DFT results

Formula & Space group & Case & Method & Remark & Result & observed \\
\hline
crystal of GaSb with zinc doping of 10^20.1 per cm³, thermally annealed at 400 °C following 700 °C growth at anion share 0.9 under hydrogen at 10^−1 bar & - & - & VASP (PBEsol) & - & log10 of the holes per cm³ 20.10; acceptor level 0.0105 eV; log10 of the solubility per cm³ 20.79; supersaturation -0.516 eV & - \\
ScTaS$_{2}$ & P-6m2 & - & r²SCAN+SOC & - & volume 20.0 Å³/atom & - \\
orthorhombic BaI2 & Pnma & no spin & PBE & - & density 4.92 g/cm³; cohesive energy 3.32 eV/atom & BaI2 (C23, Pnma): density 5.15 g/cm³; BaI2 (Pnma): cohesive energy 3.55 eV per atom (heats of formation) \\
Mn7TaO12 & Im-3 & double counting: following, kelvin: 600 & PBEsol+DMFT at 600 K, paramagnetic & - & paramagnet's gap by DMFT 0.0 eV; paramagnet's largest lasting local moment along one axis by DMFT 4.8 μB; largest instantaneous local moment along one axis by DMFT 4.81 μB & - \\
AlScBi$_{2}$O$_{6}$ & R3 & - & r²SCAN, of the electrons alone, at long wavelengths & - & refractive index 2.345; birefringence 0.063 & - \\
SrAg4As2 & R-3m & compare: mixture & LDA against the same mixture & - & energy in LDA above the mixture of its competing phases 29 meV per atom & - \\
VMo$_{2}$TiTe$_{8}$ & Pm & 2D sheet, 1-layer & PBE+D3(BJ) & - & cleavage energy 0.74 J/m2 & - \\
Cd$_{2}$CaSb$_{2}$ & P-3m1 & - & PBEsol & - & elastic constant C44 14.10 GPa; Poisson's ratio (Hill average) 0.310; longitudinal speed of sound in a polycrystal 3.427 km/s; transverse speed of sound in a polycrystal 1.799 km/s; elastic Debye temperature 197.4 K & - \\
TiSiC$_{2}$ & P3m1 & - & TPSS & doubtful & mean electron effective mass 0.27 m_e & - \\
PtCu3 & P-6m2 & - & PBEsol & - & density of states within about 0.2 eV of the Fermi level 0.349 states/eV per atom; mean Fermi velocity 8.339 10⁵ m/s; Drude plasma energy (mean over directions) 7.337 eV; Drude plasma energy (in the basal plane) 7.803 eV; Drude plasma energy (along c) 6.301 eV; resistivity times mean free path, ρλ (mean over directions) 7.883 10⁻¹⁶ Ω m² & - \\
PtLuSb & F-43m & lattice fixed to that of LuNiSb & HSE03 & - & theoretical band gap 0.89 eV & - \\
Na-doped CuI (10^15 cm⁻³) grown at 200 °C with an anion share of 0.8 & - & - & VASP (PBEsol with hybrid band edges) & - & log10 of the holes per cm³ 18.71; log10 of the compensating charge per cm³ 16.36; log10 of the solubility per cm³ 15.68; supersaturation -0.0641 eV & - \\
hcp Y & P63/mmc & - & PBEsol & - & elastic constant C13 24.20 GPa; elastic constant C33 83.34 GPa; elastic constant C44 25.88 GPa; Drude plasma energy (mean over directions) 4.143 eV; Drude plasma energy (in the basal plane) 3.497 eV; Drude plasma energy (along c) 5.200 eV & C13 20 GPa (α, single crystal), C33 76.9 GPa (hcp, single crystal, 300 K), C44 24.31 GPa (hcp, single crystal, 300 K, adiabatic) \\
InAl3P2As2 & P-4m2 & - & PBEsol & - & formation energy -0.42 eV/atom & - \\
PdSi & P4/nmm & (001) surface, 15.1 Å thick & MACE-MPA-0 (machine-learned potential) & - & surface energy 1.21 J/m2 & - \\
Ni$_{3}$Si & Pm-3m & - & GFN1-xTB (tight binding) & - & lowest optical phonon at the zone centre (negative if imaginary) -43.26 cm⁻¹ & - \\
CsCo2NbSe6 & C2 & - & r2SCAN & - & net magnetic moment 0.00 μB/atom & - \\
Sc$_{2}$B$_{2}$C & R-3m & - & r²SCAN+rVV10 & - & volume 11.2 Å³/atom & - \\
Ag$_{3}$SCl & R3 & - & r2SCAN & - & lowest optical phonon at the zone centre (negative if imaginary) 48.04 cm⁻¹ & - \\
HfZrN2 & P-6m2 & - & r2SCAN & without LO-TO splitting & highest zone-center phonon frequency 637 cm-1 & - \\
TaHfInN$_{4}$ & Ima2 & - & r2SCAN & - & volume 13.1 Å³/atom & - \\
CaMgO$_{2}$ & R-3m & - & GW (G0W0@PBE) & - & theoretical band gap 6.41 eV & - \\
Os$_{2}$YB$_{2}$ & I4/mmm & - & r2SCAN & - & theoretical band gap 0.00 eV & - \\
ReCaF$_{6}$ & Fm-3m & - & r2SCAN & - & density 3.81 g/cm³; cohesive energy 4.92 eV/atom & - \\
MnNiF$_{6}$ & R-3 & - & r²SCAN+U & - & density 4.12 g/cm³ & - \\
SbOF & P21/m & - & PBE & - & density 5.18 g/cm³; energy above competing phases 92 meV/atom; cohesive energy 4.01 eV/atom & - \\
Mn$_{2}$WB$_{2}$ & Pmc2$_{1}$ & - & r2SCAN & - & largest atomic moment 2.43 μB; magnetisation 1.03 T; size of the spin polarisation at Fermi level 18 %; lead of parallel spins over the best other order 13 meV per magnetic atom & - \\
MgCd$_{2}$S$_{3}$ & I-4m2 & - & HSE06@PBE & - & theoretical smallest direct gap 2.693 eV & - \\
CaMgSn2N4 & R-3m & - & r2SCAN & - & density 6.12 g/cm³; energy above competing phases 48 meV/atom; cohesive energy 4.19 eV/atom & - \\
LiFe(AsO4)(OH) & P-1 & - & r²SCAN+U+rVV10 & - & density 3.93 g/cm³; energy above competing phases -15 meV/atom & - \\
MgGe & P4/mmm & - & r2SCAN & - & share of sunlight that a flat surface absorbs 17 %; plasmonic quality −ε1/ε2 at 633 nm 8.12; reflectance at 633 nm 69 %; transmittance of daylight through a film 10 nm thick 57 %; contrast of the reflectance between polarisations at 633 nm 84 points; ratio of the second-greatest to the greatest of the three principal plasma energies 1 & - \\
rock-salt LaP & - & uniaxially strained by -1.5% along [001] & PBEsol & - & density of states within about 0.2 eV of the Fermi level 0.116 states/eV per atom; energy relative to the unstrained cell 3.425 meV/atom; uniaxial stress, positive in tension -2.793 GPa & - \\